Simulation summary

compound, space group, functional, lowest ω_opt(Γ) (< 0 if imaginary) [cm-1]
In4AuIrBa2, "Amm2, no. 38", PET-OMat-S (machine-learned potential), 43.68
SnNa2TeO6, "R-3, no. 148", r2SCAN, 74.31